VSnS4 (space group P21/c); HSE12; calculated energy gap: 0.00 eV
Sr₂IO₆ (space group P4/mnc, tetragonal); HSE06; calculated energy gap: 0.70 eV
KCaInCl₄ (space group I4mm, tetragonal); HSE06; calculated energy gap: 4.38 eV
NbCoNiAl (space group F-43m), -1.5% biaxial strain in the (001) plane, other dimensions held; PBEsol+DMFT; calculated energy gap: 0.00 eV